| compound | symmetry | method | electron occupation of the 3d subshell per zinc atom | band center ε_3d − E_F of occupied Zn states [eV] |
|---|---|---|---|---|
| Sr3Mg7Zn4 | C2/m, #12 | r2SCAN | 10 | -7.28 |